Simulation summary

r²SCAN+rVV10 gives CdPuCl₆ [C2/m] an occupied Cl 3p band center relative to the valence band maximum of -1.76 eV. r²SCAN+rVV10 gives Pb₄SBr₆ [Cm] an occupied Br 4p band center relative to the valence band maximum of -2.02 eV. r²SCAN+rVV10 predicts that K₂LiLaBr₆ [P2₁/c] has an occupied Br 4p band center relative to the valence band maximum of -0.85 eV. r²SCAN+rVV10 gives K₃LiNp₂Te₆ [C2/m] an occupied Te 5s band center relative to the valence band maximum of -9.68 eV, a tellurium 5p occupation number per atom of 4.7 and an occupied Te 5p band center relative to the valence band maximum of -1.25 eV.